| Crystal | Space group | System | expt. | Theory | Result |
|---|---|---|---|---|---|
| SrPdWO6 | P312 | - | - | r²SCAN | field gradient Vzz (O) 9.62 ×10²¹ V/m²; field gradient's asymmetry (O) 0.23; quadrupole coupling size (O) 5.96 MHz; highest NQR line (O) 1.77 MHz |
| Ba-Pt-Au compound BaPt₂Au | R3̄m | - | - | r²SCAN | shear modulus 27.5 GPa; Young's modulus 73.9 GPa; Poisson ratio 0.34; density 11.8 g/cm³; hydrostatic bulk modulus 71.5 GPa; universal anisotropy index 16 |
| Sc-Mg-Rh compound ScMg₄Rh₅ | P4/mmm | - | - | r²SCAN | shear modulus 65.9 GPa; Young's modulus 169 GPa; Poisson ratio 0.29; density 7.22 g/cm³; hydrostatic bulk modulus 132 GPa; universal anisotropy index 0.06 |
| C10H6BrNO2 | P-1 | - | - | r2SCAN+rVV10 | elastic constant (C24) 6.2 GPa; elastic constant (C25) -3.9 GPa; elastic constant (C26) -6.4 GPa; elastic constant (C34) 3.3 GPa; elastic constant (C35) -4.3 GPa; elastic constant (C36) -4.0 GPa |
| MgAs₂O₆ | P3̄1m | - | - | r2SCAN + SOC | valence spin splitting 0.00 meV; valence spin splitting coefficient α 0.00 eV Å; conduction spin splitting 0.00 meV; conduction spin splitting coefficient α 0.00 eV Å |
| Sr₂CeOsO₆ (strontium cerium osmium oxide) | P2₁/c | - | - | r²SCAN | sizes of spin moments (with spin-orbit coupling, Os) 0.91 μB |
| La₂NiIrO₆ (lanthanum nickel iridium oxide) | P2₁/c | - | - | r²SCAN | formation energy -2.40 eV/atom |
| Cu-Ga compound Cu₅Ga₃ | Pmm2 | (100) facet | - | GGA-PBEsol | surface energy 1.30 J/m2 |
| Hf2Zr3Se4Te6 | Cm | sheet, 2 layers | - | rVV10 | cleavage energy 0.41 J/m2 |
| Ti-Rh-Zn compound TiRhZn₂ | Pmmn | - | - | r²SCAN | field gradient Vzz (Zn) -1.91 ×10²¹ V/m²; field gradient's asymmetry (Zn) 0.50; quadrupole coupling size (Zn) 5.63 MHz; highest NQR line (Zn) 1.62 MHz |
| CrV₂Te₄ (chromium vanadium telluride) | Cm | - | - | r2SCAN+DMFT at 600 K with a fixed double counting | magnetic ions' share of the states at the poorer edge of the gap by DMFT, taken as 0 if there is no gap or a wide band sets it 0.00 % |
| silicon dioxide (SiO₂) | P4̄ | - | SiO2 (amorphous, fused quartz glass): density 2.2 g/cm³ (293 K) | GGA-PBEsol | density 1.70 g/cm³; energy above competing phases 21 meV/atom |
| vanadia (V₂O₅) | Cmcm | electron transport | - | r2SCAN + SOC | highest power factor over relaxation time (300 K) 10 ×10¹⁰ W/(m K² s); highest power factor over relaxation time (600 K) 17 ×10¹⁰ W/(m K² s); highest power factor over relaxation time (900 K) 20 ×10¹⁰ W/(m K² s) |
| TiFe₅Si₂ (titanium iron silicide) | P4/mmm | - | - | r²SCAN | shear modulus 147 GPa; Young's modulus 369 GPa |
| Pd-Be compound Pd₃Be | Cmcm | - | - | r²SCAN | nearest neighbours (Pd–Be) 2.28 Å |
| Zr₂W₄Al₃C₃ (zirconium tungsten aluminum carbide) | C2/c | - | - | r²SCAN | elastic constant (C11) 381 GPa; elastic constant (C12) 87.9 GPa; elastic constant (C13) 135 GPa; elastic constant (C22) 362 GPa; elastic constant (C23) 136 GPa; elastic constant (C33) 377 GPa |